compound, space group, functional, film extinction coefficient at 365 nm, n_film(365 nm)
Y₄ZrSi₃ (yttrium zirconium silicide), "P3̄1m, trigonal", "r²SCAN, with independent particles", 2.27, 2.42
Fe₆Ge₂B, "P6̄2m, hexagonal", "r²SCAN, with independent particles", 2.61, 2.31